crystal; symmetry; functional; remark; result
lithium bismuth tin telluride LiBiSnTe3; P3m1, no. 156; r²SCAN+rVV10; -; cell volume V (6 atoms) 182.0 Å³
CsCl-type CdO; -; r2SCAN; -; "unit-cell volume 24.39 Å³; number of formula units Z 1"
SiH2Br2; Fdd2, no. 43; r²SCAN+rVV10; -; "unit cell volume 915.2 Å³; number of formula units Z 8"
B2 ScRh; Pm-3m, no. 221; B3LYP; -; "unit cell volume (Z = 1) 33.98 Å³; volume per atom 16.99 Å³"
ordered Cs0.375Na0.625Te; Cm, no. 8; SG4; doubtful: the cells may differ in a second way, such as a distortion that only some of them made, so their differences needn't come from the stated change; "cell volume 1189 Å³; number of atoms in the cell 32"
cesium calcium platinum antimonide CsCaPt5Sb2; P4/mmm, no. 123; r²SCAN+rVV10; -; unit cell volume (Z = 1) 205.8 Å³
D023 ZrAl3; I4/mmm, no. 139; BLYP; -; "conventional cell volume (16 atoms) 289.6 Å³; volume per atom 18.10 Å³"
Li3(NH2)2Br; C2, no. 5; HSE06+D3; -; "cell volume (20 atoms) 192.0 Å³; volume per atom 9.600 Å³"
titanium niobium oxide TiNbO4; Cmmm, no. 65; SevenNet-0 (machine-learned potential); -; "cell volume 137.8 Å³; number of formula units Z 2"
Cu7Ge3; C2/m; r2SCAN; -; "cell volume 255.2 Å³; number of atoms in the cell 20; volume per atom 12.76 Å³"
barium zirconium titanium oxide Ba3Zr2TiO9; P-3m1, no. 164; HSE06; -; "unit cell volume 209.4 Å³; number of formula units Z 1"
ordered CdSi0.5Ge0.5As2; I-4, no. 82; PBE; -; conventional cell volume (16 atoms) 412.3 Å³